Computed values

scheelite-type SrMoO₄ (#88) by derived from r²SCAN and from AFQMC on cohesion (with the RPA's size correction) -> volumetric cohesive energy from auxiliary-field quantum Monte Carlo 0.4017 eV/Å³